First-principles data

compound & symmetry & case & functional & remark & result \\
\hline
monoclinic PaNa$_5$O$_5$ & C2/m, #12 & - & r²SCAN shifted to the HSE06 gap & - & refractive index at 589 nm (along b) 1.73; refractive index at 589 nm (along a) 1.76; refractive index at 589 nm (perpendicular to the ab plane) 1.77 \\
Fm-3m Pt (111)/Fddd TiGe$_2$ (111) stack & - & - & r²SCAN+rVV10 & - & work of separation 3.60 J/m²; shortest distance across 2.31 Å; contact potential 1.34 eV \\
rhombohedral PdCo$_3$Sb$_{12}$ & R-3, #148 & - & r²SCAN & - & magnetisation 0.025 T; spin polarisation at Fermi level 43 % \\
rhombohedral LiAsF$_6$ & R-3, #148 & conduction electrons & HSE06 with spin–orbit coupling & - & Seebeck coefficient at 300 K (doping 1e+18 per cm³) -506 μV/K; Seebeck coefficient at 300 K (doping 1e+19 per cm³) -310 μV/K; Seebeck coefficient at 300 K (doping 1e+20 per cm³) -133 μV/K; Seebeck coefficient at 300 K (doping 1e+21 per cm³) -35 μV/K \\
Sr2PdInO6 & P21/c & - & r²SCAN & - & electrons per atom (filled shells, O 2p) 5.0; band centre from the Fermi level (filled shells, O 2p) -1.90 eV \\
trigonal Ga$_5$PdLa$_3$O$_{14}$ & P321, #150 & - & HSE & - & calculated least direct gap 3.76 eV; calculated band gap with spin-orbit coupling 3.57 eV \\
tetragonal Al$_4$GaAu$_3$Y$_2$ & P-4m2, #115 & - & r²SCAN & - & absorption of a small sphere in water (400 to 700 nm) 17 μm²/μm³; absorption of a small sphere in water (700 to 1350 nm) 6.9 μm²/μm³ \\
monoclinic InTl$_2$KBr$_4$ & P2/m, #10 & - & r²SCAN+rVV10 & - & electron density of states mass 0.49 m_e; effective density of conduction states at 300 K 8.6e+18 per cm³; distance to the next conduction band 0.25 eV; hole mass 0.37 m_e; hole density of states mass 0.52 m_e; effective density of valence states at 300 K 9.4e+18 per cm³ \\
monoclinic Ni$_5$Mn & Cm, #8 & - & r²SCAN & - & plasma frequency 5.73 eV; rms Fermi velocity 3.82 ×10⁵ m/s; resistivity times mean free path 8.00 ×10⁻¹⁶ Ω m²; lowest plasma frequency 5.08 eV; highest plasma frequency 6.53 eV; resistivity times mean free path along best axis 5.40 ×10⁻¹⁶ Ω m² \\
monoclinic K$_4$(CO$_3$)$_2$·3H$_2$O & C2/c, #15 & - & r²SCAN+rVV10 & - & bulk over shear modulus 2.66; longitudinal sound speed 4.99 km/s; transverse sound speed 2.50 km/s; mean sound speed 2.80 km/s; Debye temperature 370 K; minimum lattice thermal conductivity 1.1 W/(m K) \\
rhombohedral V$_2$Ba$_3$S$_8$ & R-3m, #166 & - & r²SCAN+rVV10 & - & energy of formation -1.72 eV/atom \\
orthorhombic Ag$_6$HfSc & Pmm2, #25 & - & r²SCAN & - & energy of formation -0.10 eV/atom \\
tetragonal NiVTi$_2$ & P4/mmm, #123 & - & HSE & - & energy of formation -0.16 eV/atom \\
orthorhombic PrKF$_4$ & Pnma, #62 & temperature: 300 K & r²SCAN & - & median speed (heat carriers along the worst direction) 1.8 km/s; median lifetime (heat carriers along the worst direction) 11 ps \\
zincblende MgS & - & - & GGA-PBEsol & - & shear modulus (Hill average) 18.33 GPa; Young's modulus (Hill average) 49.79 GPa; energy relative to the P42/mnm structure -19.86 meV/atom; Poisson's ratio (Hill average) 0.358; longitudinal speed of sound in a polycrystal 6.319 km/s \\
rhombohedral Al$_2$Se$_3$O$_{12}$ & R-3, #148 & - & r²SCAN & without LO-TO splitting & top optical phonon 1035 cm-1 \\
tetragonal Ag$_2$Pd$_5$Sc(100) surface & I4/mmm, #139 & 9.9-Å-thick slab & r²SCAN+D3(BJ) & - & density of states within about 0.2 eV of the Fermi level 0.445 states/eV per atom \\
spinel Cu2GeO4 & I41/amd & neutral Ge vacancy, Ge-rich & r²SCAN & - & unrelaxed formation energy 9.95 eV \\
BaLa2In2S7 & Pbam & electrons & HSE06 with spin–orbit coupling & - & highest power factor over relaxation time (with a coefficient of at least 100 microvolt per K, 300 K) 2.1 ×10¹⁰ W/(m K² s); highest power factor over relaxation time (with a coefficient of at least 100 microvolt per K, 600 K) 8.9 ×10¹⁰ W/(m K² s) \\
monoclinic Nb$_2$Ta$_2$Ti(100) surface & C2/m, #12 & 20.0-Å-thick slab & HSE & - & work function 3.78 eV \\
tetragonal ordered Sr$_{0.25}$Ba$_{0.75}$S & P4/mmm, #123 & - & HSE & - & calculated smallest direct gap 3.167 eV \\
triclinic UK$_2$Cl$_6$ & P-1, #2 & - & r²SCAN+U & - & electrons per atom (filled shells, K 3p) 6.0; band centre from the valence band top (filled shells, K 3p) -12.53 eV; electrons per atom (filled shells, U 6d) 2.1; electrons per atom (filled shells, U 5f) 2.8; band centre from the valence band top (filled shells, U 5f) -0.77 eV; electrons per atom (filled shells, Cl 3p) 5.4 \\
monoclinic VScO$_4$(010) surface & P2/c, #13 & - & HSE06, as a correction to r²SCAN+rVV10 & - & surface ionisation energy by HSE06 8.61 eV; surface electron affinity by HSE06 at the most stable face 5.24 eV \\
ilmenite TiNiO$_3$ & R-3, #148 & neutral V$_{O}$ center, oxygen chemical potential at its upper limit & r²SCAN+U & - & change of net moment 0.0 μB \\